When NaReO₄ (sodium perrhenate) (F4̄3m) is calculated with DFT (r2SCAN), the unit cell volume is 782.6 Å³ and the number of atoms in the cell is 24.
We ran DFT (r2SCAN) on Ba₂₄Hf₅ReO₃₆ (P3̄) and found that its conventional cell volume (Z = 1) is 1200 Å³.
When HfMoS₄ (P4̄m2) is calculated with PET-OMat-S (machine-learned potential), the cell volume is 114.2 Å³ and the number of atoms in the cell is 6.
When Ca₂HgNBi (P4/mmm) is calculated with DFT (r2SCAN), the cell volume (5 atoms) is 111.9 Å³.
When BaAs2Bi (C2/m) is calculated with CAM-B3LYP, the unit cell volume is 520.6 Å³ and the number of atoms in the cell is 16.
When In₂GaP₃ (C2/m) is calculated with DFT-PBEsol, the volume of the conventional unit cell is 475.6 Å³, the number of formula units Z is 4 and the volume per atom is 19.82 Å³.
We ran DFT (r2SCAN) on Mg₂NiZn (Fm3̄m) and found that its unit-cell volume is 243.2 Å³ and its number of atoms in the cell is 16.
We ran r2SCAN+rVV10 on Rb₃As₂ (C2/c) and found that its volume of the unit cell is 716.4 Å³ and its number of atoms in the cell is 20.
When Sn₆S₅ (C2/m) is calculated with DFT (r2SCAN), the volume of the unit cell is 553.4 Å³, the number of formula units Z is 2 and the volume per atom is 25.15 Å³.
When La2RuInO6 (Fm-3m) is calculated with SevenNet-l3i5 (machine-learned potential), the conventional cell volume is 546.3 Å³ and the number of atoms in the cell is 40.
When WCoCu (P3112) is calculated with EAM (force field), the unit-cell volume is 117.8 Å³ and the number of formula units Z is 3.
We ran DFT (r2SCAN) on BaSrHf₂O₆ (P4/mmm) and found that its conventional cell volume (10 atoms) is 141.3 Å³.